DFT results

| Crystal | Symmetry | Theory | Average plasma frequency [eV] |
|---|---|---|---|
| trigonal Al2OTi6 | P-3m1 | r2SCAN, from the Fermi surface | 1.49 |